Calculated properties

OsAl in Pm-3m
functional: linear response in PBEsol
λ: 0.44

Bi2Au in Pa-3
functional: linear response in PBEsol
λ: 0.76

HgPdRa in P6_3/mmc
functional: linear response in PBEsol
λ: 0.28